r²SCAN predicts that a neutral missing S atom in MnS2 (space group No. 58) (S-rich) has a formation energy E_f of 0.71 eV.
r²SCAN gives chalcopyrite MgSiAs2 (for T = 300 K) a lattice thermal conductivity of 21 W/(m K), a lattice contribution to thermal conductivity in the isotopically pure limit of 21 W/(m K), a κ_L at 100 nm grain size of 8.3 W/(m K), a thermal diffusivity of the lattice of 13 mm²/s, a constant-volume volumetric heat capacity ρc_v of 1.57 MJ/(m³ K) and a specific-heat-weighted anharmonic phonon linewidth in percent of frequency of 0.54.
r²SCAN predicts that 99Ru Mössbauer spectroscopy of LaMnRuSi2 (space group No. 119) has a δ_IS (Ru, rel. to Ru metal) of -0.28 mm/s, a nuclear quadrupole coupling constant of ruthenium of -0.08 mm/s, a principal component of the electric field gradient at the ruthenium site of -0.99 ×10²¹ V/m² and a quadrupole asymmetry parameter for ruthenium of 0.00.
r²SCAN gives Zr4CoRu3 (space group No. 123) a cell volume per atom of 17.1 Å³ per atom.
PBEsol predicts that Pb2GeO4 (space group No. 139) has a median optical transition energy E_med of 5.630 eV.
r2SCAN+rVV10 gives Cu2MnSnTe2Se2 (space group C2) (at 300 K) a lattice thermal conductivity κ_L in the a direction of 4.5 W/(m K), a lattice contribution to the b-axis thermal conductivity of 4.7 W/(m K) and a LTC along the c-axis of 4.9 W/(m K).
LDA predicts that YAgS2 (space group P-3m1) (remark: without LO-TO splitting) has an ω_max(Γ) of 287 cm-1.
r2SCAN with HSE06 band edges gives O vacancy in wurtzite BeO (space group P63mc) (remark: further charges may be stable) a luminescence band width at room temperature for capture of an electron by the defect with charge +1 of 0.96 eV.
the study of a defect in DD-RSH-CAM (in r2SCAN+rVV10's lattice) gives a Na dopant on a Zn site in ordered Mg0.8Zn0.2Se (space group No. 160) an E_C − E_D (DD-RSH-CAM) of 2.93 eV, an E_A − E_VBM of the defect (DD-RSH-CAM) of 1.16 eV and a DD-RSH-CAM depth of the defect's deepest level from the nearer band edge of 1.16 eV.
r²SCAN gives 2H-AlP (for T = 600 K) a lattice thermal conductivity along the a axis within a single 100 nm grain of 20 W/(m K), an intragranular κ_lat along the b axis (grain size 100 nm) of 20 W/(m K) and an intragranular κ_lat along the c axis (grain size 100 nm) of 19 W/(m K).
r²SCAN gives the (31-40) face of TlNi3S3 (space group No. 176) (NSP calculation) (remark: perhaps lowered by a distortion) a specific surface energy of 0.18 J/m^2.
PBEsol predicts that Ca2Ag3Au3Ga4 (space group No. 44) has a N(E) within ~0.4 eV of E_F of 0.342 states/eV per atom, a Voigt–Reuss–Hill shear modulus of 35.15 GPa, a VRH Young's modulus of 93.06 GPa, an ω_max(Γ) of the simulation cell of 232.0 cm-1, an excess enthalpy over a mechanical mixture of Cmmm CaAg3Ga2 and Cmmm CaAu3Ga2 of -19.89 meV atom⁻¹ and a Voigt-Reuss-Hill Poisson ratio ν_VRH of 0.324.
r2SCAN+rVV10 gives the Ir(001)/BaO-ended BaZrO3(001) interface an interface distance d_int of 2.34 Å.
r2SCANh predicts that o-LiBH4 has a calculated band-gap energy of 8.34 eV.
r2SCAN+SOC predicts that holes in WMoSeS3 (space group P3m1) (remark: The undoped crystal's own electrons and holes change the coefficient by 10 μV/K or more up to 10¹⁹ per cm³ at 900 K, and the second set's often at heavier doping and lower temperature too. Those values hang on the gap, and on giving electrons and holes the same relaxation time. r2SCAN usually makes a gap too narrow. HSE06 gives these bands a gap of 1.08 eV) has a Seebeck coefficient S at T = 600 K and doping concentration 1e+18 cm⁻³ of 558 μV/K, a Seebeck coefficient S at T = 600 K and doping concentration 1e+19 cm⁻³ of 365 μV/K, a Seebeck coefficient S at T = 600 K and doping concentration 1e+20 cm⁻³ of 187 μV/K and a Seebeck coefficient S at T = 600 K and doping concentration 1e+21 cm⁻³ of 73 μV/K.
r2SCAN+U predicts that Tl6PuBr8 (space group No. 162) has a net spin moment of 0.40 μB/atom.
r²SCAN predicts that BaSr3Pt5 (space group Cmc21) has a calculated density of 9.93 g/cm³, an E_hull (compound itself excluded from the hull) of 37 meV atom⁻¹, an atomization energy per atom of 4.87 eV per atom and a DOS at the Fermi level of 0.34 per eV per atom.
HSE06 predicts that Al5Sb3Te3 (space group No. 8) has a calculated band-gap energy of 1.72 eV.
HSE06+SOC predicts that hole-type charge carriers in ZnAlPSe (space group No. 160) has a highest power factor normalised by the relaxation time at room temperature of 12 ×10¹⁰ W/(m K² s), a highest power factor normalised by the relaxation time at 600 K of 41 ×10¹⁰ W/(m K² s) and a highest power factor normalised by the relaxation time at 900 K of 76 ×10¹⁰ W/(m K² s).
r²SCAN predicts that CaMnB4 (space group No. 65) has an absorptive part of the interband relative permittivity at 0.5 eV of 18, an absorptive part of the interband relative permittivity at 0.75 eV of 19, an absorptive part of the interband relative permittivity at 1 eV of 10, an absorptive part of the interband relative permittivity at 1.25 eV of 13, an absorptive part of the interband relative permittivity at 1.5 eV of 15 and an absorptive part of the interband relative permittivity at 2 eV of 21.
r²SCAN predicts that Ag2AuV3S6 (space group P-62m) has a d ln μ/d ln V of the magnetic moment μ of 9.09 and a hydrostatic bulk modulus of 62.6 GPa.
r²SCAN gives RuRh4Pt5 (space group No. 123) a N(E_F) of 1.50 per eV per atom.
r²SCAN gives SrMg2Ni9 (space group No. 166) a calculated band-gap energy of 0.00 eV.
PBEsol gives HfV3Si2C6 (space group No. 156) (remark: without LO-TO splitting) an ω_max(Γ) of 757 cm-1.